DFT results

| compound | space group | method | calculated band gap [eV] |
|---|---|---|---|
| Ca2Pt4GaGe3 | P-4m2 | r2SCAN | 0.00 |
| Co3(PO4)2·8H2O | C2/m | HSE06 | 4.24 |